Formula  Space group  Method  Result
trigonal Li3LaAs2  P-3m1  r²SCAN  volume of the conventional unit cell (Z = 1) 115.6 Å³
trigonal LiIrS2  P-3m1  r²SCAN  volume of the conventional unit cell (Z = 1) 63.52 Å³
monoclinic RaLu2F8  C2/m  r²SCAN  volume of the conventional unit cell 306.2 Å³; number of formula units Z 2; volume per atom 13.92 Å³
monoclinic Sn4AsSbBr2  P2/m  r²SCAN+rVV10+SOC  volume of the conventional unit cell (Z = 1) 237.7 Å³; volume per atom 29.72 Å³
monoclinic PrCuS2  P21/c  r²SCAN  volume of the conventional unit cell 324.2 Å³; number of atoms in the cell 16
CaRhO6I  P312  MACE-MPA-0+D3(BJ) (machine-learned potential)  volume of the conventional unit cell 118.9 Å³; number of atoms in the cell 9; volume per atom 13.21 Å³
orthorhombic Nb2CoTa5  Imm2  GGA-PBEsol  volume of the conventional unit cell (Z = 2) 266.5 Å³
rhombohedral SrGaH5  R-3c  r²SCAN+rVV10  volume of the conventional unit cell (hexagonal axes, Z = 6) 451.1 Å³
CdGeS2  I4/mcm  rev-vdW-DF2  volume of the conventional unit cell 413.8 Å³; number of formula units Z 4
rhombohedral ZnIn2SiO6  R3  r²SCAN  volume of the conventional unit cell (hexagonal axes, 30 atoms) 318.8 Å³
trigonal PbCdOF2  P3m1  r²SCAN  volume of the conventional unit cell (5 atoms) 79.85 Å³; volume per atom 15.97 Å³
WMo2  Fmmm  r²SCAN  volume of the conventional unit cell (12 atoms) 189.6 Å³; volume per atom 15.80 Å³